Computed values

rhombohedral PbLaPSe (space group R3m) | DFT-PBEsol | elastic constant C13 39.91 GPa | elastic constant C33 81.41 GPa | elastic constant C44 39.41 GPa | Poisson's ratio (Hill average) 0.267 | longitudinal speed of sound in a polycrystal 3.749 km/s | transverse speed of sound in a polycrystal 2.114 km/s
trigonal MgPdInSn (space group P3m1) | DFT-PBEsol | elastic constant C13 42.99 GPa | elastic constant C33 141.4 GPa | elastic constant C44 32.63 GPa | Drude plasma energy (mean over directions) 5.709 eV | Drude plasma energy (in the basal plane) 6.016 eV | Drude plasma energy (along c) 5.040 eV
tetragonal Ca3Ga2O6 (space group I4/mmm) | DFT-PBEsol | elastic constant C13 67.75 GPa | elastic constant C33 236.2 GPa | elastic constant C44 55.96 GPa | Poisson's ratio (Hill average) 0.353
rhombohedral BeCd4Se5 (space group R3m) | DFT-PBEsol | elastic constant C13 40.38 GPa | elastic constant C33 102.4 GPa | elastic constant C44 14.85 GPa | Poisson's ratio (Hill average) 0.365 | longitudinal speed of sound in a polycrystal 3.715 km/s | transverse speed of sound in a polycrystal 1.712 km/s
tetragonal Sc4WMn5 (space group P4/mmm) | DFT-PBEsol | elastic constant C13 80.25 GPa | elastic constant C33 131.7 GPa | elastic constant C44 63.96 GPa | largest spin moment on one atom 2.148 μB | Poisson's ratio (Hill average) 0.287 | longitudinal speed of sound in a polycrystal 5.213 km/s
MgPt2In (space group P4/mmm) | DFT-HSE06 | elastic constant C13 124.1 GPa | elastic constant C33 224.7 GPa | elastic constant C44 74.47 GPa | Poisson's ratio (Hill average) 0.312 | longitudinal speed of sound in a polycrystal 4.240 km/s | transverse speed of sound in a polycrystal 2.214 km/s